Simulation summary

Within r2SCAN, Cs2F6Mn2TeZn in C2221 is found to have a unit cell volume (48 atoms) of 884.6 Å³.
MgSnF6 in Fm-3m was studied in PBEsol, where its unit cell volume equals 495.2 Å³ and its number of formula units Z equals 4.
Within r²SCAN+SOC, MoNb3Ru2 in Cmmm is found to have a unit cell volume of 192.5 Å³ and a number of atoms in the cell of 12.
Within HSE06, Ba2As2O7 in Imma is found to have a unit cell volume of 569.8 Å³ and a number of formula units Z of 4.
NbMoNi6 in P-6m2 was studied in SevenNet-0 (machine-learned potential), where its unit cell volume (8 atoms) equals 96.71 Å³.
AlN was studied in SevenNet-0+D3(BJ) (machine-learned potential), where its unit cell volume equals 41.58 Å³, its number of atoms in the cell equals 4 and its volume per atom equals 10.40 Å³.
Within PET-MAD-S 1.6 (machine-learned potential), CHf2N2V in P3m1 is found to have a unit cell volume of 65.55 Å³ and a number of formula units Z of 1.
Ga4Ir3La2Pd in P-4m2 was studied in r2SCAN, where its unit cell volume (Z = 1) equals 190.3 Å³ and its volume per atom equals 19.03 Å³.
Within PBEsol, Ga4GeLi4Si3 in P-43m is found to have a unit cell volume of 204.0 Å³, a number of atoms in the cell of 12 and a volume per atom of 17.00 Å³.
Within PBEsol, GeO8Ru3 in Immm is found to have a unit cell volume (24 atoms) of 243.1 Å³.
ordered Zn0.25Cd0.75Te in P-43m was studied in PET-OMat-S (machine-learned potential), where its unit cell volume (8 atoms) equals 276.5 Å³ and its volume per atom equals 34.56 Å³.
NbWSi2C4 in P3m1 was studied in HSE06, where its unit cell volume equals 93.90 Å³ and its number of formula units Z equals 1.
BSiAsN4 in R3 was studied in r2SCAN, where its unit cell volume (hexagonal axes, 21 atoms) equals 270.8 Å³ and its volume per atom equals 12.90 Å³.
Within SevenNet-0 (machine-learned potential), As4F3N3 in C2/m is found to have a unit cell volume of 271.2 Å³ and a number of atoms in the cell of 20.
LaYRh2 in Pm was studied in r²SCAN+SOC, where its unit cell volume (Z = 1) equals 89.12 Å³.
Within r2SCAN, Ge2Ni3PdSi2 in Pm is found to have a unit cell volume of 106.6 Å³, a number of atoms in the cell of 8 and a volume per atom of 13.33 Å³.
Within PBEsol, CuLaSi in P63/mmc is found to have a unit cell volume (6 atoms) of 124.3 Å³.
HfTi5C3N3 in Cm was studied in PET-OMAD-S (machine-learned potential), where its unit cell volume (24 atoms) equals 239.7 Å³.
Within r2SCAN, LiAlS2 in P212121 is found to have a unit cell volume (Z = 4) of 327.5 Å³.
Within MACE-MPA-0 (machine-learned potential), AlSr in Pm-3m is found to have a unit cell volume (2 atoms) of 60.77 Å³.
otavite (CdCO3) in R-3c was studied in r²SCAN+D4, where its unit cell volume (hexagonal axes) equals 341.7 Å³ and its number of formula units Z equals 6.
Cd5S4Te in R3m was studied in PET-MAD-S 1.6 (machine-learned potential), where its unit cell volume (hexagonal axes) equals 812.4 Å³, its number of formula units Z equals 3 and its volume per atom equals 27.08 Å³.
CaNa2O4 in I-42d was studied in r2SCAN, where its unit cell volume (28 atoms) equals 375.5 Å³.
Ba3GeO in I4/mcm was studied in MACE-MPA-0 (machine-learned potential), where its unit cell volume (20 atoms) equals 634.5 Å³ and its volume per atom equals 31.72 Å³.